DFT results

cubic HfO2 (110) with a tetragonal K2HgO2 (001) overlayer by r2SCAN+rVV10 with HSE06 band edges → ΔE_v (K2HgO2 relative to HfO2) -0.75 eV, ΔE_c (K2HgO2 relative to HfO2) -2.89 eV
FeCo6Pt12 [R-3] by r2SCAN → site-projected magnetic moment of Fe 3.42 Bohr magnetons, site-projected magnetic moment of Co 2.22 Bohr magnetons
SrCoRhAs2 [I-4m2] by r2SCAN + SOC → MCA constant -0.28 MJ/m³, magnetocrystalline anisotropy (MCA) -0.17 meV per magnetic atom
SrCu2SiP [I4mm] by r2SCAN → average volume per atom 16.9 Å3/atom
film of cubic CsF (110) on cubic CdSe (110), coincidence cell 3 by r2SCAN+rVV10 → work of separation per unit area 0.665 J/m2, minimum interfacial distance 2.26 Å, interface dipole Δ -2.52 eV
Ti4NbN2 [R-3m] by r2SCAN → color coordinate L* 77, colour parameter a* 1, colour coordinate b* 2, CIE 1976 a,b chroma 2
Na2CdSe2 [P3m1] by HSE06 → calculated E_g 1.47 eV
AlSi2ON3 [P63/m] by HSEsol → E_form -1.76 eV atom⁻¹
Pb4O2(SO4)(OH)2 [P-1] by r2SCAN+rVV10 → electron effective mass m* 0.89 mₑ
ordered AlSe0.5S0.5 [P2/m] by BLYP+D3(BJ) → ⟨ε_∞⟩ 6.070, polarization-averaged long-wavelength refractive index 2.464
tetragonal HfSiS (001) on top of hexagonal CdSe (10-10) by r2SCAN+rVV10 with HSE06 band edges (remark: this method failed a lab check: a barrier's change between two metals on one substrate) → Φ_Bn 0.0764 eV, Φ_Bp 1.38 eV
SI2O6 [C2/c], interstitial Cu by r2SCAN+rVV10 with HSE06 band edges (remark: further charges may be stable) → trap level E_t − E_v (+1/+2) 1.57 eV, trap depth E_c − E_t (+1/+2) 1.51 eV
MgPd2Pt5 [I4/mmm] by r2SCAN → E_form -0.35 eV atom⁻¹
NbMoIr2 [P4/mmm] by r2SCAN → n(Nb 4d) per atom summed over filled states 4.2, occupied Nb 4d band center relative to the Fermi level -2.85 eV, n(Mo 4d) per atom summed over filled states 5.2, occupied Mo 4d band center relative to the Fermi level -2.65 eV, n(Ir 5d) per atom summed over filled states 7.8, occupied Ir 5d band center relative to the Fermi level -3.27 eV
MgAc2O4 [I4/mmm] by N12 → incompressibility 142 GPa
C18H8BrClF2O3 [P-1] by r2SCAN+rVV10 → hole effective mass at 2° from the a axis 6.0 mₑ, m_h* (8° from b*) 37 mₑ